Calculated properties

| Compound | Symmetry | Functional | ⟨ωp⟩ [eV] |
|---|---|---|---|
| SbTe₂ | P3̄m1 | r²SCAN+D4, from the Fermi surface | 4.54 |
| SrSc₂ | I4/mmm | r²SCAN, from the Fermi surface | 2.55 |